First-principles data

Compound	Space group	System	Method	Electronic band gap used (HSE06 hybrid functional, spin-orbit effects included) [eV]
Lu2Sc2C3	I2_13	temperature: 600, bands: hse06, carriers: holes, doping: 19	r²SCAN's bands fitted to HSE06's (with spin-orbit coupling)	1.14
chalcopyrite BeGeN2	-	temperature: 300, bands: hse06, carriers: holes, doping: 19	r²SCAN's bands fitted to HSE06's (with spin-orbit coupling)	4.45
CaHgO2	R-3m	temperature: 300, bands: hse06, carriers: electrons, doping: 19	r²SCAN's bands fitted to HSE06's (with spin-orbit coupling)	3.70
YSc2Au3Sb4	I-42d	temperature: 600, bands: hse06, carriers: holes, doping: 19	r²SCAN's bands fitted to HSE06's (with spin-orbit coupling)	0.74
CdTe2	Pa-3	temperature: 900, bands: hse06, carriers: electrons, doping: 19	r²SCAN's bands fitted to HSE06's (with spin-orbit coupling)	0.97
YGeSbTe4	Cm	-	r²SCAN's bands fitted to HSE06's (with spin-orbit coupling)	0.77
Sb2SeS2	R-3m	-	r²SCAN's bands fitted to HSE06's (with spin-orbit coupling)	0.56
Au3NbTe4	P-43m	temperature: 900, bands: hse06, carriers: electrons, doping: 19	r²SCAN's bands fitted to HSE06's (with spin-orbit coupling)	1.46
AgMg2InS4	Pmn21	temperature: 600, bands: hse06, carriers: electrons, doping: 19	r²SCAN's bands fitted to HSE06's (with spin-orbit coupling)	2.90
Sn2SbTe2	R3m	temperature: 300, bands: hse06, carriers: electrons, doping: 19	r²SCAN's bands fitted to HSE06's (with spin-orbit coupling)	0.15
Cs2Zn3Se4	Ibam	temperature: 900, bands: hse06, carriers: electrons, doping: 19	r²SCAN's bands fitted to HSE06's (with spin-orbit coupling)	3.14